DFT results

When PdAsP [C2] is calculated with r2SCAN+rVV10, the unit cell volume is 217.1 Å³, the number of formula units Z is 4 and the volume per atom is 18.09 Å³.
We ran DFT-r2SCAN on LuLa3Mg2O8 [Amm2] and found that its unit cell volume (Z = 2) is 365.5 Å³.
We ran DFT-r2SCAN on SnAg3 [Imm2] and found that its unit cell volume (8 atoms) is 152.3 Å³.
We ran DFT-r2SCAN on La15Ni8O32 [Cm] and found that its unit cell volume (110 atoms) is 1478 Å³.